Calculated properties

With r2SCAN+rVV10, we obtain for SiC(110) (F-43m) deposited on BaF2(110) an ideal work of separation (W_sep) of 1.26 J/m², a minimum distance across the interface d_min of 1.71 Å and an interfacial dipole of 3.69 eV. Calculations on Fm-3m BaF2(111) on P21/c Ba2Bi2O5(10-1) with r2SCAN+rVV10 yield an ideal work of separation (W_sep) of 0.447 J/m², a minimum distance across the interface d_min of 2.58 Å and an interfacial dipole of 0.671 eV. Calculations on Pm-3m HfRu(110) on R-3 CaSnO3(10-14) with r2SCAN+rVV10 (remark: this method failed a lab check: work of separation) yield an ideal work of separation (W_sep) of 2.95 J/m². With r2SCAN+rVV10, we obtain for Si3Ge(112) [diamond structure (110)] deposited on ZnAl2O4(110) an ideal work of separation (W_sep) of 1.59 J/m², a minimum distance across the interface d_min of 1.74 Å and an interfacial dipole of 0.45 eV.